When the Hg vacancy (V_Hg) in wurtzite-stannite SnHgAg2Se4 (growth conditions giving the lowest defect formation energy) is calculated with r2SCAN+rVV10 with HSE06 band edges, the formation energy with Fermi level in mid gap is 1.24 eV. We ran r2SCAN meta-GGA on Ir-193 Moessbauer spectrometry of Pt2IrRh3 [P4/mmm] and found that its isomer shift against Ir metal (Ir) is 0.57 mm/s. When single-layer SnS/HfN (100) is calculated with r2SCAN+rVV10 with HSE06 band edges (remark: the sheet didn't stay whole; this method failed a lab check: a barrier's change between two contacts, against spectra), the electron barrier is 0.783 eV and the hole barrier is 1.355 eV. We ran r2SCAN+rVV10 with HSE06 band edges on the monoclinic ZrS3 (001)/cubic ScNiSb (110) heterojunction and found that its valence offset (film less substrate) is -1.36 eV and its conduction offset (film less substrate) is 0.246 eV. We ran r2SCAN meta-GGA on IrCoMnV [Pmmm] and found that its net magnetic moment is 1.46 μB per atom. We ran r2SCAN+rVV10 on stannite MnCu2GeTe4 and found that its calculated least direct gap is 0.29 eV and its calculated band gap with spin-orbit coupling is 0.17 eV. As measured, AgAlS2 (I-42d) has a density of 3.94 g/cm³ (chalcopyrite). We ran r2SCAN meta-GGA on chalcopyrite AgAlS2 [I-42d] and found that its shear modulus is 20.6 GPa, its Young's modulus is 56.2 GPa, its Poisson ratio is 0.37, its density is 3.89 g/cm³, its hydrostatic bulk modulus is 70.1 GPa and its universal anisotropy index is 0.64. When NiNb4C2 [Cmcm] is calculated with r2SCAN meta-GGA, the resistivity times mean free path along worst axis is 27.5 ×10⁻¹⁶ Ω m². When ZnMgSi2As4 [I-4] is calculated with r2SCAN meta-GGA, the electron Frohlich coupling is 0.197, the electron polaron binding is 7.7 meV, the electron polaron mass is 0.39 m_e, the hole Frohlich coupling is 0.177 and the hole polaron binding is 6.8 meV. We ran r2SCAN meta-GGA on Pt2Pd2Ni5 [C2/m] and found that its nearest neighbours (Ni–Pd) is 2.51 Å, its nearest neighbours (Ni–Pt) is 2.52 Å and its nearest neighbours (Ni–Ni) is 2.53 Å. We ran r2SCAN meta-GGA on AlZn4Cu3La2 [P-4m2] and found that its unscreened plasma energy of free electrons is 4.47 eV, its least unscreened plasma energy over polarisations is 3.41 eV, its lowest plasmon is 12.85 eV, its plasmonic quality −ε1/ε2 at 633 nm is 0.52, its sunlight absorbed by an opaque piece is 32 % and its daylight through a 10 nm film is 31 %. When Y4ZnSeS2 [P2/m] is calculated with r2SCAN meta-GGA, the volume is 22.8 Å³ per atom. When the interface of MgSeTe (43.75% Te) with HgMgSe (62.5% Hg) grown on GaSb(001) is calculated with HSE06 + SOC, the electron barrier from the first layer into the second is -1.750 eV, the hole barrier from the first layer into the second is -0.175 eV, the calculated first layer's gap is 2.847 eV and the calculated second layer's gap is 0.922 eV. We ran HSE06 hybrid DFT on ZnHgSn2S4 [Cm] and found that its density is 5.313 g/cm³, its mean distance to the nearest neighbour is 2.502 Å, its lattice constant a is 15.73 Å, its lattice constant b is 3.998 Å, its lattice constant c is 6.998 Å and its β of the conventional cell is 116.2 °. We ran DD-RSH-CAM on the Te vacancy (V_Te) in AlAuTe2 [P42/m] (remark: further charges may be stable) and found that its transition level above valence band (+2/0) is 0.46 eV and its transition level below conduction band (+2/0) is 2.35 eV. When ZrScCuSe4 [Imma] is calculated with r2SCAN meta-GGA, the bulk over shear modulus is 2.44, the longitudinal sound speed is 4.60 km/s, the transverse sound speed is 2.37 km/s, the mean sound speed is 2.65 km/s, the Debye temperature is 276 K and the minimum lattice thermal conductivity is 0.64 W/(m K). When Sn3InRh4Ca2 [P-4m2] is calculated with r2SCAN meta-GGA, the mean Bader basin volume (Ca) is 14.6 Å³, the mean Bader basin volume (Rh) is 24.0 Å³, the mean Bader basin volume (In) is 20.3 Å³ and the mean Bader basin volume (Sn) is 22.4 Å³. We ran r2SCAN shifted to the HSE06 gap on Al2HfO5 [Cmcm] and found that its refractive index at 589 nm (along a) is 1.81, its refractive index at 589 nm (along b) is 1.81 and its refractive index at 589 nm (along c) is 1.84. When SrGe2O5 [P-1] (at a temperature of 300 K) is calculated with r2SCAN meta-GGA, the median free path (heat carriers) is 23 nm, the median speed (heat carriers) is 3.3 km/s and the median lifetime (heat carriers) is 6.2 ps. We ran r2SCAN meta-GGA on Zn3FeSc2 [R-3m] and found that its width of hyperbolic range is 0.00 eV and its mean interband ε2 from 800 to 2500 nm is 34. When GdAsSO2 [Cm] is calculated with HSE06 hybrid DFT, the largest spin moment on one atom is 6.853 μB. We ran r2SCAN meta-GGA on Si3GeSn2 [P3m1] (under biaxial strain of -3% in the (0001) plane, other dimensions fixed) and found that its mean distance to the nearest neighbour is 2.428 Å, its shortest distance from Sn to its first shell of neighbours is 2.499 Å and its longest distance from Sn to its first shell of neighbours is 2.786 Å. We ran r2SCAN meta-GGA on V4SrNa2O12 [P4/nbm] (at a temperature of 300 K) and found that its median free path (heat carriers) is 12 nm, its median speed (heat carriers) is 2.4 km/s and its median lifetime (heat carriers) is 5.4 ps. When AuIr2Nb2 [P4/mbm] is calculated with r2SCAN meta-GGA, the reflectance (450 nm) is 53 %, the reflectance (550 nm) is 53 %, the reflectance (633 nm) is 52 % and the reflectance (650 nm) is 52 %. We ran HSE06 + SOC on the interface of InAlSb (6.25% In) with HgCdSe (43.75% Hg) grown on GaSb(110) (remark: this method failed a lab check: barrier for electrons) and found that its electron barrier from the first layer into the second is -1.555 eV. When free carriers (electrons) in NaClO4·2H2O [P-1] is calculated with HSE06 + SOC, the Seebeck coefficient at 300 K (doping 1e+18 per cm³) is -421 μV/K, the Seebeck coefficient at 300 K (doping 1e+19 per cm³) is -229 μV/K and the Seebeck coefficient at 300 K (doping 1e+20 per cm³) is -77 μV/K. When Al2O3 (alumina) [C2/m] is calculated with r2SCAN meta-GGA, the elastic constant (C11) is 413 GPa, the elastic constant (C12) is 133 GPa, the elastic constant (C13) is 103 GPa, the elastic constant (C22) is 438 GPa, the elastic constant (C23) is 101 GPa and the elastic constant (C33) is 415 GPa. We ran r2SCAN meta-GGA on Rh5NiCr6 [Immm] and found that its resistivity times mean free path along worst axis is 10.3 ×10⁻¹⁶ Ω m². We ran r2SCAN meta-GGA on Al5Ag4Ca2 [Immm] and found that its interband ε2 (3 eV) is 12 and its interband ε2 (5 eV) is 4.5. We ran HSE06 hybrid DFT on the Ge vacancy (V_Ge) in Ga2MgGeN4 [I-42m] (remark: further charges may be stable) and found that its transition level above valence band (+4/+3) is 0.70 eV, its transition level below conduction band (+4/+3) is 2.73 eV, its transition level above valence band (+3/+2) is 0.79 eV, its transition level below conduction band (+3/+2) is 2.63 eV, its transition level above valence band (+2/+1) is 1.26 eV and its transition level below conduction band (+2/+1) is 2.17 eV. When PtNi2Sc6 [Immm] is calculated with r2SCAN meta-GGA, the plasma frequency is 1.65 eV, the rms Fermi velocity is 1.42 ×10⁵ m/s, the resistivity times mean free path is 28.8 ×10⁻¹⁶ Ω m², the lowest plasma frequency is 1.41 eV, the highest plasma frequency is 1.77 eV and the resistivity times mean free path along best axis is 25.5 ×10⁻¹⁶ Ω m². When SnIrNi2 [P4/mmm] is calculated with r2SCAN meta-GGA, the mean Bader basin volume (Ni) is 11.3 Å³, the mean Bader basin volume (Ir) is 18.1 Å³ and the mean Bader basin volume (Sn) is 14.0 Å³.